Calculated properties

DFT (r2SCAN) predicts that a-Zn$_{0.52}$Si$_{0.3}$W$_{0.18}$O$_{1.66}$ (remark: a learned potential made the glass) has a low-frequency dielectric constant of 8.683.
r²SCAN+rVV10 predicts that Y$_2$MoO$_6$(010) on a cubic GaN(110) substrate has a work of interfacial separation of 1.77 J m-2, a shortest distance across the interface of 1.86 Å and an interface dipole barrier of -0.65 eV.
DFT (r2SCAN) gives Zr$_3$Ni$_2$Ru [P4/mmm] a color coordinate L* of 74, an a* value of 3, a b* value of 3 and a chroma (C*$_{ab}$) of 4.
r²SCAN with HSE06 band edges predicts that the interface between RhSn$_2$ and AlGaN$_2$(0001) (remark: this method failed its lab check) has an n-type Schottky barrier of 1.43 eV and a p-type Schottky barrier of 2.76 eV.